First-principles data

When ZnAlGaSe2S2 (P222) is calculated with SevenNet-l3i5 (machine-learned potential), the cell volume (Z = 2) is 321.7 Å³.
When ordered Sn0.5Ge0.25Si0.25O2 (I-4) is calculated with SevenNet-0 (machine-learned potential), the unit-cell volume (24 atoms) is 251.2 Å³.
When TiNb3O6 (R-3) is calculated with hybrid DFT (HSE06), the conventional cell volume (hexagonal axes, 60 atoms) is 776.4 Å³.
We ran r2SCAN+U on rutile CrO2 (P42/mnm) and found that its conventional cell volume is 56.88 Å³ and its number of formula units Z is 2.
When PbSi3Ge4 (P3m1) is calculated with DFT (PBEsol), the cell volume V (8 atoms) is 188.3 Å³.
When Mn7CrCo (Fmm2) is calculated with MACE-MPA-0 (machine-learned potential), the unit cell volume is 402.5 Å³ and the number of formula units Z is 4.
We ran HSE12 on NbRh2 (Fd-3m) and found that its unit cell volume is 362.8 Å³ and its number of atoms in the cell is 24.
We ran DFT (PBEsol) on LiVOsSi (F-43m) and found that its unit cell volume is 197.8 Å³, its number of formula units Z is 4 and its volume per atom is 12.36 Å³.
We ran hybrid DFT (HSE06) on Pb6SeSTe4 (C2/m) and found that its conventional cell volume is 773.5 Å³, its number of formula units Z is 2 and its volume per atom is 32.23 Å³.
When WSSe (P3m1) is calculated with PBE+D3(BJ), the unit-cell volume is 223.2 Å³ and the number of formula units Z is 4.
When AgRuPO5 (I4/mmm) is calculated with r2SCAN+rVV10, the cell volume V (Z = 4) is 347.8 Å³.
When Ag3BiTe4 (C2/m) is calculated with PET-OMAD-S (machine-learned potential), the conventional cell volume (Z = 2) is 417.2 Å³.
We ran DFT (PBEsol) on Zr2ZnGa5 (Cmmm) and found that its unit cell volume (16 atoms) is 269.4 Å³.
When MgTi6Ru7 (R-3) is calculated with DFT (r2SCAN), the unit cell volume (hexagonal axes) is 605.2 Å³, the number of atoms in the cell is 42 and the volume per atom is 14.41 Å³.
We ran SCAN+rVV10 on In2SeCl4 (I4/mmm) and found that its cell volume V (14 atoms) is 420.5 Å³ and its volume per atom is 30.03 Å³.
When CoCu3Al3 (R3m) is calculated with DFT (r2SCAN), the conventional cell volume (hexagonal axes) is 266.6 Å³, the number of formula units Z is 3 and the volume per atom is 12.70 Å³.
We ran vdW-DF on SnPtS4 (C2/m) and found that its cell volume V is 284.2 Å³ and its number of atoms in the cell is 12.
When Zr3Cd (Pm-3m) is calculated with PET-OMat-S (machine-learned potential), the unit cell volume (Z = 1) is 88.49 Å³.
When Ca3PSb (Pmm2) is calculated with PET-MAD-S 1.6 (machine-learned potential), the cell volume V (Z = 1) is 172.4 Å³ and the volume per atom is 34.47 Å³.
When NaTc3O9 (P-3m1) is calculated with DFT (r2SCAN), the unit cell volume (Z = 1) is 159.5 Å³ and the volume per atom is 12.27 Å³.
We ran DFT (r2SCAN) on Li4PdZrO6 (C2) and found that its conventional cell volume (24 atoms) is 229.9 Å³ and its volume per atom is 9.580 Å³.
We ran vdW-DF-cx on rutile TiO2 (P4_2/mnm) and found that its volume of the unit cell is 62.55 Å³ and its number of atoms in the cell is 6.
When YNiGe2 (Cmcm) is calculated with DFT (r2SCAN), the cell volume (16 atoms) is 281.4 Å³.
When La2ScSnN (P4/mmm) is calculated with PET-OMAD-S (machine-learned potential), the unit cell volume is 116.3 Å³ and the number of formula units Z is 1.
When ZnGeSbAs (I212121) is calculated with DFT (PBEsol), the unit cell volume (16 atoms) is 403.7 Å³.
We ran DFT (r2SCAN) on HfP2O7 (P2_1/c) and found that its cell volume (40 atoms) is 591.2 Å³ and its volume per atom is 14.78 Å³.
When CdRuP2 (R3m) is calculated with DFT (r2SCAN), the conventional cell volume (hexagonal axes, 12 atoms) is 249.1 Å³.
When Mg5CdS6 (P31m) is calculated with r2SCAN+rVV10, the cell volume V is 274.8 Å³, the number of formula units Z is 1 and the volume per atom is 22.90 Å³.
We ran DFT (PBEsol) on ZrNiSi (P63mc) and found that its cell volume is 89.53 Å³ and its number of atoms in the cell is 6.
When wurtzite AgBr is calculated with DFT (PBEsol), the unit cell volume is 115.6 Å³ and the number of formula units Z is 2.
When Pd7Ge (Fm-3m) is calculated with OFR2, the volume of the unit cell (32 atoms) is 466.3 Å³.
We ran DFT (PBE) on bcc Ba and found that its unit-cell volume (2 atoms) is 127.4 Å³.